We ran DFT (r2SCAN) on EuIr4Ge2 (Cmmm) and found that its unit cell volume (14 atoms) is 236.2 Å³ and its volume per atom is 16.87 Å³.
When YAgOS (R-3m) is calculated with GAM, the unit cell volume (hexagonal axes) is 442.3 Å³ and the number of formula units Z is 6.
When L12 LuPd3 is calculated with rev-vdW-DF2, the unit cell volume is 66.64 Å³ and the number of atoms in the cell is 4.
We ran BLYP on RhO2 (Fm-3m) and found that its unit cell volume is 123.3 Å³ and its number of formula units Z is 4.
We ran optB88-vdW on Sr7CaAs4 (R3m) and found that its unit cell volume (hexagonal axes) is 1530 Å³, its number of formula units Z is 3 and its volume per atom is 42.49 Å³.
When Zn5SeS4 (I-4m2) is calculated with HSE06+D3, the unit cell volume is 396.2 Å³, the number of formula units Z is 2 and the volume per atom is 19.81 Å³.
When CSi3 (P3m1) is calculated with DFT-PBE, the unit cell volume is 59.46 Å³ and the number of formula units Z is 1.
When CuIn4SnS8 (R3m) is calculated with DFT (r2SCAN), the unit cell volume (hexagonal axes) is 940.0 Å³ and the number of atoms in the cell is 42.
When SrGe5Te6 (C2/m) is calculated with r2SCAN+rVV10+SOC, the unit cell volume is 682.3 Å³, the number of atoms in the cell is 24 and the volume per atom is 28.43 Å³.
When AuBiO2 (P4mm) is calculated with PBE+D3(BJ), the unit cell volume is 63.69 Å³ and the number of atoms in the cell is 4.
When KBe2Zn2P3 (R-3m) is calculated with DFT (r2SCAN), the unit cell volume (hexagonal axes, 24 atoms) is 433.7 Å³ and the volume per atom is 18.07 Å³.
When Ca3SnSe4 (P4/mmm) is calculated with HISS, the unit cell volume (8 atoms) is 212.4 Å³ and the volume per atom is 26.55 Å³.